r²SCAN+rVV10 gives Rb5O2 (C2/m) a unit-cell volume (Z = 2) of 601.2 Å³.
r²SCAN gives Sc2CP (P63/mmc) a unit cell volume (8 atoms) of 124.9 Å³.
HISS predicts that Pb2InO3F (P4/nmm, no. 129) has a unit cell volume (Z = 2) of 223.0 Å³.
r²SCAN+D3(BJ) gives Rb2Cu2SSe (Amm2, no. 38) a cell volume V of 365.2 Å³ and a number of formula units Z of 2.
PET-MAD-S 1.6 (machine-learned potential) predicts that Ba2N6IBr (Pm) has a cell volume V of 218.8 Å³ and a number of formula units Z of 1.
PBE+D3(BJ) gives CuSnO2 (P4mm) a cell volume V of 61.04 Å³ and a number of atoms in the cell of 4.
LDA predicts that Ge2BiGaTe5 (P3m1, no. 156) has a volume of the conventional unit cell (9 atoms) of 242.1 Å³.
rVV10 predicts that Ga4Se3Te3 (Cm, no. 8) (remark: doubtful: it relaxed to a cell whose proportions differ from the given one's by over 8%) has a volume of the unit cell of 559.8 Å³ and a number of formula units Z of 2.